Calculated properties

In experiments on CoTe2 (marcasite, Pnnm), the density is 8 g/cm³ (from X-ray cell) and the cohesive energy is 3.1 eV per atom (atomization enthalpy at 298 K, emf cell). We ran r2SCAN on 1T-cobalt ditelluride and found that its theoretical density is 7.50 g/cm3, its ΔE vs. competing phases is 16 meV atom⁻¹, its cohesion energy is 3.24 eV/atom and its density of states at the Fermi energy is 0.46 per eV per atom.
When LiSrSeF [P4/nmm, tetragonal] is calculated with HSEsol, the formation energy is -2.66 eV/atom.
Experimentally, Nb2CS (P63/mmc) has a band gap of 0 eV (a metal, no gap). When Nb2CS MAX phase is calculated with r2SCAN, the theoretical energy band gap is 0.00 eV.
When Mn2Fe2PtNi3 [Amm2, orthorhombic] is calculated with PBE, the net magnetization is 1.77 μB per atom.